| formula | space group | case | theory | remark | result | observed |
|---|---|---|---|---|---|---|
| La8ZnIn3 | Cmc21 | - | DFT-r2SCAN | - | La 5d projected DOS at the Fermi level (states/eV per La atom) 1.24; La 4f projected DOS at the Fermi level (states/eV per La atom) 0.14; Zn 3d projected DOS at the Fermi level (states/eV per Zn atom) 0.029; In 5s projected DOS at the Fermi level (states/eV per In atom) 0.037; In 5p projected DOS at the Fermi level (states/eV per In atom) 0.40 | - |
| rhombohedral Na2TlGaF6 | R3 | - | DFT-r2SCAN | - | E_hull 60 meV per atom; atomisation energy per atom 4.00 eV atom⁻¹; ρ_calc 4.86 g/cm³; ΔHf (incl. SOC) -2.743 eV atom⁻¹ | - |
| cubic TiFe4In | F-43m | +2.4% biaxial strain in the (111) plane | WC | doubtful | net magnetization 1.01 μ_B/atom | - |
| Co3PdSe8 | C2/m | - | r2SCAN+rVV10 | - | absorptive part of the interband relative permittivity at 0.5 eV 35; absorptive part of the interband relative permittivity at 0.75 eV 27; absorptive part of the interband relative permittivity at 1 eV 30; absorptive part of the interband relative permittivity at 1.25 eV 24; absorptive part of the interband relative permittivity at 1.5 eV 20; absorptive part of the interband relative permittivity at 2 eV 18 | - |
| monoclinic BiSb3Se6 | P21/m | V(Bi) | r2SCAN+rVV10 with HSE06 band edges | further charges may be stable | (1+/3-) level relative to the valence band maximum 0.07 eV; (1+/3-) level's depth below the conduction band minimum 0.76 eV | - |
| tetragonal CCl4 | I-42m | - | r2SCAN+D3(BJ) | - | min. optical phonon freq. at Γ (imag. as negative) 46.75 cm^-1 | - |
| Sn(100) on ZnF2(100) (rutile structure) | - | - | r2SCAN+rVV10 with HSE06 band edges | - | Schottky barrier Φn 0.35 eV | - |
| monoclinic SrBiF7 | P21/m | - | DFT-r2SCAN | - | shear modulus G 26.7 GPa; Young's modulus (Y) 68.4 GPa; Poisson coefficient 0.28; ρ_calc 5.77 g/cm³; B 51.4 GPa; universal anisotropic index 0.38 | - |
| WNi2Au | P4/mmm | on the lattice of WNi2Cu | DFT-r2SCAN | - | basal-plane ρλ 7.260 10⁻¹⁶ Ω m²; ρλ figure of merit for c-axis transport 10.47 10⁻¹⁶ Ω m² | - |
| orthorhombic Mo2RuB2 | Pnnm | - | DFT-r2SCAN | - | net magnetization 0.00 μ_B/atom | - |
| rhombohedral GdSc(BO3)2 | R-3 | - | DFT-r2SCAN | - | mean net atomic charge of Gd from Bader analysis 2.28 e; mean net atomic charge of Sc from Bader analysis 2.19 e; mean net atomic charge of B from Bader analysis 2.42 e; mean net atomic charge of O from Bader analysis -1.55 e | - |
| orthorhombic La3Pd2Cu9 | Immm | - | DFT-r2SCAN | - | absorptive part of the interband relative permittivity at 0.5 eV 93; absorptive part of the interband relative permittivity at 0.75 eV 52; absorptive part of the interband relative permittivity at 1 eV 43; absorptive part of the interband relative permittivity at 1.25 eV 29; absorptive part of the interband relative permittivity at 1.5 eV 19; absorptive part of the interband relative permittivity at 2 eV 15 | - |
| rhombohedral Y2Ru3Ga | R-3m | - | DFT-r2SCAN | - | absorptive part of the interband relative permittivity at 0.5 eV 79; absorptive part of the interband relative permittivity at 0.75 eV 69; absorptive part of the interband relative permittivity at 1 eV 49; absorptive part of the interband relative permittivity at 1.25 eV 43; absorptive part of the interband relative permittivity at 1.5 eV 33; absorptive part of the interband relative permittivity at 2 eV 21 | - |
| rhombohedral RuI3 | R-3 | freestanding sheet, 2 layers | r2SCAN+rVV10 | - | cleavage energy Ecl 0.26 J m⁻² | - |
| orthorhombic SrZnS2 | Pnma | - | DFT-r2SCAN | - | elastic constant C44 25.0 GPa; elastic constant C55 17.1 GPa; elastic constant C66 28.3 GPa | - |
| tetragonal YNi2GeP | I4mm | on the lattice of YRu2GeP | DFT-r2SCAN | - | phonon-induced electrical resistivity parallel to the basal plane at room temperature 31.14 uOhm cm; phonon contribution to the c-axis resistivity at room temperature 15.58 uOhm cm; EPC constant λ 0.449; mean free path of electrons at room temperature 5.885 nm | - |
| rhombohedral lanthanum aluminate (01-12)/spinel magnesium indium sulfide (100) | - | - | r2SCAN+rVV10 | - | shortest nearest-neighbour distance across the interface 1.93 Å | - |
| tetragonal Zr2Ni2GaBi | I-42d | at 600 K | DFT-r2SCAN | - | wavenumber below which vibrational modes carry 50% of the heat current 63 cm^-1; wavenumber below which vibrational modes carry 90% of the heat current 139 cm^-1 | - |
| rhombohedral BaHfS3 | R-3c | - | MS1 | - | effective mass of electrons 0.34 m_0 | - |
| orthorhombic KCd2InTe2Se2 | Fmm2 | - | DFT (LDA) | - | effective mass of electrons 0.10 m_0 | - |
| TiMnIrSi | F-43m | - | DFT-r2SCAN | - | effective longitudinal optical phonon frequency 50 meV | - |
| MAX-phase Ti2CGe | - | - | DFT-r2SCAN | - | length of lattice vector a 3.089 Å; c-axis lattice parameter 12.89 Å; ρ_calc 5.621 g/cm³; mean nearest-neighbor separation 2.277 Å | a = 3.07, c = 12.93 Å (MAX phase), density = 5.64 g/cm³ (H-phase, hexagonal, X-ray) |
| (10-10) hexagonal MoCoP2 surface | P63/mmc | no spin | DFT-PBEsol | - | work function 4.96 eV | - |
| Ti2Mn2RhIrGe2 | P-4m2 | - | DFT-r2SCAN | - | bulk/shear modulus ratio 1.96; speed of longitudinal sound waves 6.17 km s⁻¹; shear wave velocity 3.40 km s⁻¹; mean sound velocity vm 3.79 km s⁻¹; θ_Debye 477 K; minimum phonon thermal conductivity 1.3 W m-1 K-1 | - |